Simulation summary

| Crystal | Space group | Method | Remark | Net moment per formula unit [μB] |
|---|---|---|---|---|
| KV₂F₆ | P4/mmm | DFT-r2SCAN | the magnetic order is undecided | 5.00 |